Computed values

We ran DFT-r2SCAN on CuInMg₂ (space group Amm2) and found that its electrons per atom (filled shells, Cu 3d) is 9.8, its band centre from the Fermi level (filled shells, Cu 3d) is -3.08 eV, its electrons per atom (filled shells, In 5s) is 1.5, its band centre from the Fermi level (filled shells, In 5s) is -5.93 eV, its electrons per atom (filled shells, In 5p) is 3.3 and its band centre from the Fermi level (filled shells, In 5p) is -2.97 eV.
When BF₆InSr (space group P1) is calculated with r2SCAN+rVV10, the electrons per atom (filled shells, In 5s) is 1.8, the band centre from the valence band top (filled shells, In 5s) is -1.17 eV, the electrons per atom (filled shells, In 5p) is 0.5, the band centre from the valence band top (filled shells, In 5p) is -2.56 eV, the electrons per atom (filled shells, B 2p) is 0.8 and the band centre from the valence band top (filled shells, B 2p) is -7.97 eV.
We ran DFT-r2SCAN on Nb₂PdSi₂ (space group C2/m) and found that its electrons per atom (filled shells, Nb 4d) is 4.4, its band centre from the Fermi level (filled shells, Nb 4d) is -2.65 eV, its electrons per atom (filled shells, Pd 4d) is 9.2, its band centre from the Fermi level (filled shells, Pd 4d) is -4.69 eV, its electrons per atom (filled shells, Si 3p) is 2.8 and its band centre from the Fermi level (filled shells, Si 3p) is -4.30 eV.
We ran DFT-r2SCAN on CaN₄Nb₂Ni (space group Cmcm) and found that its electrons per atom (filled shells, Ni 3d) is 8.5, its band centre from the Fermi level (filled shells, Ni 3d) is -2.73 eV, its electrons per atom (filled shells, Nb 4d) is 3.2, its band centre from the Fermi level (filled shells, Nb 4d) is -4.51 eV, its electrons per atom (filled shells, N 2p) is 4.2 and its band centre from the Fermi level (filled shells, N 2p) is -4.55 eV.
When Ag₂PtSc₃ (space group Cmmm) is calculated with DFT-r2SCAN, the electrons per atom (filled shells, Sc 3d) is 1.8, the band centre from the Fermi level (filled shells, Sc 3d) is -2.18 eV, the electrons per atom (filled shells, Pt 5d) is 9.0, the band centre from the Fermi level (filled shells, Pt 5d) is -3.78 eV, the electrons per atom (filled shells, Ag 4d) is 9.7 and the band centre from the Fermi level (filled shells, Ag 4d) is -5.41 eV.
When CGaTi₂ (space group R3m) is calculated with DFT-r2SCAN, the electrons per atom (filled shells, C 2p) is 3.3 and the band centre from the Fermi level (filled shells, C 2p) is -3.49 eV.
When Am₂CrO₇Sb (space group Imma) is calculated with r2SCAN+U, the electrons per atom (filled shells, Sb 5s) is 0.7, the band centre from the valence band top (filled shells, Sb 5s) is -10.23 eV, the electrons per atom (filled shells, Sb 5p) is 1.1, the band centre from the valence band top (filled shells, Sb 5p) is -7.10 eV, the electrons per atom (filled shells, O 2p) is 4.9 and the band centre from the valence band top (filled shells, O 2p) is -4.71 eV.
We ran r2SCAN+rVV10 on BeBr₁₀Sc₆ (space group P1̄) and found that its electrons per atom (filled shells, Sc 3d) is 1.7, its band centre from the valence band top (filled shells, Sc 3d) is -2.68 eV, its electrons per atom (filled shells, Br 4p) is 5.4 and its band centre from the valence band top (filled shells, Br 4p) is -4.92 eV.
When Hf₂N₃Ti (space group Immm) is calculated with DFT-r2SCAN, the electrons per atom (filled shells, Hf 5d) is 2.3, the band centre from the Fermi level (filled shells, Hf 5d) is -5.05 eV, the electrons per atom (filled shells, Ti 3d) is 2.6, the band centre from the Fermi level (filled shells, Ti 3d) is -3.13 eV, the electrons per atom (filled shells, N 2p) is 4.2 and the band centre from the Fermi level (filled shells, N 2p) is -5.67 eV.
We ran DFT-r2SCAN on Cs₂Ga₂O₇Sb₂ (space group P3̄m1) and found that its electrons per atom (filled shells, Sb 5s) is 1.4, its band centre from the valence band top (filled shells, Sb 5s) is -5.60 eV, its electrons per atom (filled shells, Sb 5p) is 1.6, its band centre from the valence band top (filled shells, Sb 5p) is -2.57 eV, its electrons per atom (filled shells, O 2p) is 5.0 and its band centre from the valence band top (filled shells, O 2p) is -1.92 eV.
We ran r2SCAN+rVV10 on Ba3PTe (space group P21/m) and found that its electrons per atom (filled shells, Te 5p) is 5.4 and its band centre from the Fermi level (filled shells, Te 5p) is -2.93 eV.
When As₂AuNiSr₂ (space group P6̄m2) is calculated with DFT-r2SCAN, the electrons per atom (filled shells, As 4p) is 4.4 and the band centre from the Fermi level (filled shells, As 4p) is -2.78 eV.
When Mg₃PdPt₂Sc₃ (space group P6̄2m) is calculated with DFT-r2SCAN, the electrons per atom (filled shells, Sc 3d) is 1.8, the band centre from the Fermi level (filled shells, Sc 3d) is -2.17 eV, the electrons per atom (filled shells, Pd 4d) is 9.6, the band centre from the Fermi level (filled shells, Pd 4d) is -3.68 eV, the electrons per atom (filled shells, Pt 5d) is 9.2 and the band centre from the Fermi level (filled shells, Pt 5d) is -3.67 eV.
When thallous molybdate (Tl₂MoO₄) (space group C2) is calculated with DFT-r2SCAN, the electrons per atom (filled shells, O 2p) is 4.7 and the band centre from the valence band top (filled shells, O 2p) is -2.38 eV.
We ran DFT-r2SCAN on AlMn₂Pt₉ (space group P4/mmm) and found that its electrons per atom (filled shells, Mn 3d) is 5.5, its band centre from the Fermi level (filled shells, Mn 3d) is -2.89 eV, its electrons per atom (filled shells, Pt 5d) is 9.0, its band centre from the Fermi level (filled shells, Pt 5d) is -3.55 eV, its electrons per atom (filled shells, Al 3p) is 2.1 and its band centre from the Fermi level (filled shells, Al 3p) is -5.08 eV.
We ran r2SCAN+rVV10 on PdIrTe6 (space group R-3) and found that its electrons per atom (filled shells, Te 5p) is 4.0 and its band centre from the Fermi level (filled shells, Te 5p) is -3.52 eV.